Calculated properties

| Compound | Symmetry | Case | Functional | Lowest Γ-point phonon frequency excluding acoustic modes (imaginary reported as negative) [cm^-1] |
|---|---|---|---|---|
| HfPtO₄ | I4₁md, No. 109 | - | HSEsol | 92.18 |
| GaAl3As2PSb | Pm | +1% biaxial strain in the (001) plane, other dimensions held | hybrid DFT (HSE06) | 61.42 |
| Cu₂HgSnSTe₃ | Cm, No. 8 | under 4.5 GPa pressure | DFT (r2SCAN) | 30.32 |
| Na₂ThAs₂ | P3̄m1, No. 164 | (112̄0) in-plane biaxial strain of +1.2% | DFT (r2SCAN) | 98.19 |